Computed values

At the r2SCAN+SOC level, Ba6Te2Se3S (C2/m) shows an intrinsic conductivity per unit relaxation time (σ/τ) at T = 900 K of 7.1e-05 ×10¹⁸ per Ω m s.
At the r2SCAN+SOC level, Cd2GeSiAs4 (I-4) (remark: The undoped crystal's own electrons and holes change the coefficient by 10 μV/K or more up to 10¹⁸ per cm³ at 900 K, and the second set's often at heavier doping and lower temperature too. Those values hang on the gap, and on giving electrons and holes the same relaxation time. r2SCAN usually makes a gap too narrow. HSE06 gives these bands a gap of 1.01 eV) shows an a-axis electrical conductivity per relaxation time σ/τ of the undoped material at 600 K of 0.0054 ×10¹⁸ per Ω m s, an a-axis electrical conductivity per relaxation time σ/τ of the undoped material at 900 K of 0.083 ×10¹⁸ per Ω m s, a relaxation-time-normalized electrical conductivity of the undoped crystal parallel to the c axis at 600 K of 0.0065 ×10¹⁸ per Ω m s and a relaxation-time-normalized electrical conductivity of the undoped crystal parallel to the c axis at 900 K of 0.093 ×10¹⁸ per Ω m s.
According to HSE06+SOC, LaYZn2As2O2 (P4mm) has an a-axis electrical conductivity per relaxation time σ/τ of the undoped material at 900 K of 0.00099 ×10¹⁸ per Ω m s and a relaxation-time-normalized electrical conductivity of the undoped crystal parallel to the c axis at 900 K of 0.00017 ×10¹⁸ per Ω m s.
At the HSE06+SOC level, antifluorite dimagnesium carbide shows an intrinsic conductivity per unit relaxation time (σ/τ) at T = 900 K of 0.0045 ×10¹⁸ per Ω m s.
According to HSE06, TmAgTe2 (P-42_1m) has an intrinsic conductivity per unit relaxation time (σ/τ) at T = 900 K of 0.0010 ×10¹⁸ per Ω m s.
At the r2SCAN+SOC level, Al2Se5 (C2/m) shows an intrinsic conductivity per unit relaxation time (σ/τ) at T = 900 K of 0.00073 ×10¹⁸ per Ω m s.
At the r2SCAN+SOC level, monoclinic GeAs (C2/m) (remark: The undoped crystal's own electrons and holes change the coefficient by 10 μV/K or more up to 10¹⁹ per cm³ at 900 K, and the second set's often at heavier doping and lower temperature too. Those values hang on the gap, and on giving electrons and holes the same relaxation time. r2SCAN usually makes a gap too narrow. HSE06 gives these bands a gap of 0.93 eV) shows an intrinsic conductivity per unit relaxation time (σ/τ) at T = 600 K of 0.0091 ×10¹⁸ per Ω m s and an intrinsic conductivity per unit relaxation time (σ/τ) at T = 900 K of 0.17 ×10¹⁸ per Ω m s.
At the HSE06+SOC level, Ag2ZnIn2S5 (Cm) shows an intrinsic conductivity per unit relaxation time (σ/τ) at T = 900 K of 0.0026 ×10¹⁸ per Ω m s.
At the HSE06+SOC level, CuPtGaO4 (Imma) shows an a-axis electrical conductivity per relaxation time σ/τ of the undoped material at 900 K of 0.0020 ×10¹⁸ per Ω m s, a b-axis electrical conductivity per relaxation time σ/τ of the undoped material at 900 K of 0.0015 ×10¹⁸ per Ω m s and a relaxation-time-normalized electrical conductivity of the undoped crystal parallel to the c axis at 900 K of 0.0021 ×10¹⁸ per Ω m s.
At the r2SCAN+SOC level, Ca2Ge (Pnma) (remark: The undoped crystal's own electrons and holes change the coefficient by 10 μV/K or more up to 10¹⁸ per cm³ at 600 K and up to 10¹⁹ at 900 K, and the second set's often at heavier doping and lower temperature too. Those values, of which some even have their sign reversed, hang on the gap, and on giving electrons and holes the same relaxation time. r2SCAN usually makes a gap too narrow. HSE06 gives these bands a gap of 0.74 eV) shows an a-axis electrical conductivity per relaxation time σ/τ of the undoped material at 300 K of 1.9e-05 ×10¹⁸ per Ω m s, an a-axis electrical conductivity per relaxation time σ/τ of the undoped material at 600 K of 0.016 ×10¹⁸ per Ω m s, an a-axis electrical conductivity per relaxation time σ/τ of the undoped material at 900 K of 0.20 ×10¹⁸ per Ω m s, a b-axis electrical conductivity per relaxation time σ/τ of the undoped material at 300 K of 2.1e-05 ×10¹⁸ per Ω m s, a b-axis electrical conductivity per relaxation time σ/τ of the undoped material at 600 K of 0.019 ×10¹⁸ per Ω m s and a b-axis electrical conductivity per relaxation time σ/τ of the undoped material at 900 K of 0.24 ×10¹⁸ per Ω m s.
At the HSE06+SOC level, As2Se2S (R3m) shows an intrinsic conductivity per unit relaxation time (σ/τ) at T = 600 K of 0.00085 ×10¹⁸ per Ω m s and an intrinsic conductivity per unit relaxation time (σ/τ) at T = 900 K of 0.039 ×10¹⁸ per Ω m s.
According to HSE06+SOC, RhAsO4 (I4_1md) has an intrinsic conductivity per unit relaxation time (σ/τ) at T = 900 K of 0.0012 ×10¹⁸ per Ω m s.
At the r2SCAN+SOC level, ScAl2CON (R-3m) (remark: The undoped crystal's own electrons and holes change the coefficient by 10 μV/K or more up to 10¹⁹ per cm³ at 600 K and up to 10²⁰ at 900 K, and the second set's often at heavier doping and lower temperature too. Those values hang on the gap, and on giving electrons and holes the same relaxation time. r2SCAN usually makes a gap too narrow. HSE06 gives these bands a gap of 1.08 eV) shows an intrinsic conductivity per unit relaxation time (σ/τ) at T = 300 K of 0.0013 ×10¹⁸ per Ω m s, an intrinsic conductivity per unit relaxation time (σ/τ) at T = 600 K of 0.20 ×10¹⁸ per Ω m s and an intrinsic conductivity per unit relaxation time (σ/τ) at T = 900 K of 1.3 ×10¹⁸ per Ω m s.
At the r2SCAN+SOC level, Ga2AlSb3 (I-4m2) (remark: The undoped crystal's own electrons and holes change the coefficient by 10 μV/K or more up to 10¹⁹ per cm³ at 900 K, and the second set's often at heavier doping and lower temperature too. Those values hang on the gap, and on giving electrons and holes the same relaxation time. r2SCAN usually makes a gap too narrow. HSE06 gives these bands a gap of 0.96 eV) shows an intrinsic conductivity per unit relaxation time (σ/τ) at T = 600 K of 0.0081 ×10¹⁸ per Ω m s and an intrinsic conductivity per unit relaxation time (σ/τ) at T = 900 K of 0.15 ×10¹⁸ per Ω m s.
At the r2SCAN+SOC level, Ba2Bi2O7 (Imma) (remark: The undoped crystal's own electrons and holes change the coefficient by 10 μV/K or more up to 10¹⁸ per cm³ at 600 K and up to 10²⁰ at 900 K, and the second set's often at heavier doping and lower temperature too. Those values, of which some even have their sign reversed, hang on the gap, and on giving electrons and holes the same relaxation time. r2SCAN usually makes a gap too narrow. HSE06 gives these bands a gap of 1.47 eV) shows an a-axis electrical conductivity per relaxation time σ/τ of the undoped material at 600 K of 0.016 ×10¹⁸ per Ω m s, an a-axis electrical conductivity per relaxation time σ/τ of the undoped material at 900 K of 0.22 ×10¹⁸ per Ω m s, a b-axis electrical conductivity per relaxation time σ/τ of the undoped material at 600 K of 0.020 ×10¹⁸ per Ω m s, a b-axis electrical conductivity per relaxation time σ/τ of the undoped material at 900 K of 0.27 ×10¹⁸ per Ω m s, a relaxation-time-normalized electrical conductivity of the undoped crystal parallel to the c axis at 600 K of 0.024 ×10¹⁸ per Ω m s and a relaxation-time-normalized electrical conductivity of the undoped crystal parallel to the c axis at 900 K of 0.30 ×10¹⁸ per Ω m s.
According to r2SCAN+SOC, AlGeS (R-3m) (remark: The undoped crystal's own electrons and holes change the coefficient by 10 μV/K or more up to 10¹⁸ per cm³ at 600 K and up to 10¹⁹ at 900 K, and the second set's often at heavier doping and lower temperature too. Those values hang on the gap, and on giving electrons and holes the same relaxation time. r2SCAN usually makes a gap too narrow. HSE06 gives these bands a gap of 0.78 eV) has an a-axis electrical conductivity per relaxation time σ/τ of the undoped material at 300 K of 0.00031 ×10¹⁸ per Ω m s, an a-axis electrical conductivity per relaxation time σ/τ of the undoped material at 600 K of 0.096 ×10¹⁸ per Ω m s, an a-axis electrical conductivity per relaxation time σ/τ of the undoped material at 900 K of 0.81 ×10¹⁸ per Ω m s, a relaxation-time-normalized electrical conductivity of the undoped crystal parallel to the c axis at 300 K of 4.9e-05 ×10¹⁸ per Ω m s, a relaxation-time-normalized electrical conductivity of the undoped crystal parallel to the c axis at 600 K of 0.016 ×10¹⁸ per Ω m s and a relaxation-time-normalized electrical conductivity of the undoped crystal parallel to the c axis at 900 K of 0.13 ×10¹⁸ per Ω m s.
According to HSE06+SOC, antimony triselenide (Sb2Se3) (P2_1/m) has a relaxation-time-normalized conductivity at 300 K (undoped, third-highest principal value) of 0.00010 ×10¹⁸ per Ω m s, a relaxation-time-normalized conductivity at 600 K (undoped, third-highest principal value) of 0.017 ×10¹⁸ per Ω m s and a relaxation-time-normalized conductivity at 900 K (undoped, third-highest principal value) of 0.13 ×10¹⁸ per Ω m s.
According to r2SCAN+SOC, YRh3C (Pm-3m) (remark: The undoped crystal's own electrons and holes change the coefficient by 10 μV/K or more up to 10²⁰ per cm³ at 300 K, up to 10²¹ at 600 K and up to 10²¹ at 900 K, and the second set's often at heavier doping and lower temperature too. Those values, of which some even have their sign reversed, hang on the overlap, and on giving electrons and holes the same relaxation time. r2SCAN can close a real gap. HSE06 gives these bands no gap) has an intrinsic conductivity per unit relaxation time (σ/τ) at T = 300 K of 76 ×10¹⁸ per Ω m s, an intrinsic conductivity per unit relaxation time (σ/τ) at T = 600 K of 78 ×10¹⁸ per Ω m s and an intrinsic conductivity per unit relaxation time (σ/τ) at T = 900 K of 84 ×10¹⁸ per Ω m s.
According to r2SCAN+SOC, MgZnSi2P4 (I-4) has an intrinsic conductivity per unit relaxation time (σ/τ) at T = 900 K of 0.00031 ×10¹⁸ per Ω m s.
According to r2SCAN+SOC, BaIn2 (Imma) (remark: The undoped crystal's own electrons and holes change the coefficient by 10 μV/K or more up to 10²¹ per cm³ at 300 K, up to 10²¹ at 600 K and up to 10²¹ at 900 K, and the second set's often at heavier doping and lower temperature too. Those values hang on the overlap, and on giving electrons and holes the same relaxation time. r2SCAN can close a real gap. HSE06 gives these bands no gap) has an a-axis electrical conductivity per relaxation time σ/τ of the undoped material at 300 K of 140 ×10¹⁸ per Ω m s, an a-axis electrical conductivity per relaxation time σ/τ of the undoped material at 600 K of 140 ×10¹⁸ per Ω m s, an a-axis electrical conductivity per relaxation time σ/τ of the undoped material at 900 K of 140 ×10¹⁸ per Ω m s, a b-axis electrical conductivity per relaxation time σ/τ of the undoped material at 300 K of 59 ×10¹⁸ per Ω m s, a b-axis electrical conductivity per relaxation time σ/τ of the undoped material at 600 K of 61 ×10¹⁸ per Ω m s and a b-axis electrical conductivity per relaxation time σ/τ of the undoped material at 900 K of 65 ×10¹⁸ per Ω m s.
At the HSE06+SOC level, Cs2PdI2Cl4 (I4/mmm) shows an intrinsic conductivity per unit relaxation time (σ/τ) at T = 900 K of 0.0061 ×10¹⁸ per Ω m s.
At the r2SCAN+SOC level, niobium tetratelluride (NbTe4) (P4/mcc) (remark: The undoped crystal's own electrons and holes change the coefficient by 10 μV/K or more up to 10²¹ per cm³ at 300 K, up to 10²¹ at 600 K and up to 10²¹ at 900 K, and the second set's often at heavier doping and lower temperature too. Those values, of which some even have their sign reversed, hang on the overlap, and on giving electrons and holes the same relaxation time. r2SCAN can close a real gap. HSE06 gives these bands no gap) shows an intrinsic conductivity per unit relaxation time (σ/τ) at T = 300 K of 100 ×10¹⁸ per Ω m s, an intrinsic conductivity per unit relaxation time (σ/τ) at T = 600 K of 100 ×10¹⁸ per Ω m s and an intrinsic conductivity per unit relaxation time (σ/τ) at T = 900 K of 100 ×10¹⁸ per Ω m s.
At the r2SCAN+SOC level, K2NaGaAs2 (Ibam) shows an a-axis electrical conductivity per relaxation time σ/τ of the undoped material at 900 K of 0.0013 ×10¹⁸ per Ω m s, a b-axis electrical conductivity per relaxation time σ/τ of the undoped material at 900 K of 0.00073 ×10¹⁸ per Ω m s and a relaxation-time-normalized electrical conductivity of the undoped crystal parallel to the c axis at 900 K of 0.0018 ×10¹⁸ per Ω m s.
At the r2SCAN+SOC level, tin diselenide (SnSe2) (Fd-3m) (remark: The undoped crystal's own electrons and holes change the coefficient by 10 μV/K or more up to 10¹⁹ per cm³ at 600 K and up to 10²⁰ at 900 K, and the second set's often at heavier doping and lower temperature too. Those values, of which some even have their sign reversed, hang on the gap, and on giving electrons and holes the same relaxation time. r2SCAN usually makes a gap too narrow. HSE06 gives these bands a gap of 0.92 eV) shows an intrinsic conductivity per unit relaxation time (σ/τ) at T = 300 K of 0.00012 ×10¹⁸ per Ω m s, an intrinsic conductivity per unit relaxation time (σ/τ) at T = 600 K of 0.087 ×10¹⁸ per Ω m s and an intrinsic conductivity per unit relaxation time (σ/τ) at T = 900 K of 0.96 ×10¹⁸ per Ω m s.
At the HSE06+SOC level, HgGa2Se2 (R-3m) shows an intrinsic conductivity per unit relaxation time (σ/τ) at T = 900 K of 0.00026 ×10¹⁸ per Ω m s.
At the r2SCAN+SOC level, AgIn5Se4S4 (P-42m) (remark: The undoped crystal's own electrons and holes change the coefficient by 10 μV/K or more up to 10¹⁸ per cm³ at 600 K and up to 10¹⁹ at 900 K, and the second set's often at heavier doping and lower temperature too. Those values, of which some even have their sign reversed, hang on the gap, and on giving electrons and holes the same relaxation time. r2SCAN usually makes a gap too narrow. HSE06 gives these bands a gap of 1.21 eV) shows an a-axis electrical conductivity per relaxation time σ/τ of the undoped material at 600 K of 0.014 ×10¹⁸ per Ω m s, an a-axis electrical conductivity per relaxation time σ/τ of the undoped material at 900 K of 0.20 ×10¹⁸ per Ω m s, a relaxation-time-normalized electrical conductivity of the undoped crystal parallel to the c axis at 600 K of 0.011 ×10¹⁸ per Ω m s and a relaxation-time-normalized electrical conductivity of the undoped crystal parallel to the c axis at 900 K of 0.15 ×10¹⁸ per Ω m s.
According to r2SCAN+SOC, CdZn4Se5 (I-4m2) has an intrinsic conductivity per unit relaxation time (σ/τ) at T = 900 K of 0.00050 ×10¹⁸ per Ω m s.
At the HSE06+SOC level, α-arsenic shows an intrinsic conductivity per unit relaxation time (σ/τ) at T = 300 K of 120 ×10¹⁸ per Ω m s, an intrinsic conductivity per unit relaxation time (σ/τ) at T = 600 K of 120 ×10¹⁸ per Ω m s and an intrinsic conductivity per unit relaxation time (σ/τ) at T = 900 K of 130 ×10¹⁸ per Ω m s.
At the r2SCAN+SOC level, Sb3AsS6 (Pmc2_1) (remark: The undoped crystal's own electrons and holes change the coefficient by 10 μV/K or more up to 10¹⁸ per cm³ at 900 K, and the second set's often at heavier doping and lower temperature too. Those values hang on the gap, and on giving electrons and holes the same relaxation time. r2SCAN usually makes a gap too narrow. HSE06 gives these bands a gap of 1.42 eV) shows an intrinsic conductivity per unit relaxation time (σ/τ) at T = 600 K of 0.00039 ×10¹⁸ per Ω m s and an intrinsic conductivity per unit relaxation time (σ/τ) at T = 900 K of 0.018 ×10¹⁸ per Ω m s.
At the HSE06+SOC level, WTe2 (P-6m2) shows an a-axis electrical conductivity per relaxation time σ/τ of the undoped material at 600 K of 0.0011 ×10¹⁸ per Ω m s and an a-axis electrical conductivity per relaxation time σ/τ of the undoped material at 900 K of 0.045 ×10¹⁸ per Ω m s.
At the r2SCAN+SOC level, SrSnS2 (P21/c) shows an intrinsic conductivity per unit relaxation time (σ/τ) at T = 900 K of 0.00051 ×10¹⁸ per Ω m s.
According to r2SCAN+SOC, CaGaSn (P6_3/mmc) (remark: The undoped crystal's own electrons and holes change the coefficient by 10 μV/K or more up to 10²⁰ per cm³ at 300 K, up to 10²⁰ at 600 K and up to 10²¹ at 900 K, and the second set's often at heavier doping and lower temperature too. Those values, of which some even have their sign reversed, hang on the overlap, and on giving electrons and holes the same relaxation time. r2SCAN can close a real gap. HSE06 gives these bands no gap) has an intrinsic conductivity per unit relaxation time (σ/τ) at T = 600 K of 61 ×10¹⁸ per Ω m s and an intrinsic conductivity per unit relaxation time (σ/τ) at T = 900 K of 63 ×10¹⁸ per Ω m s.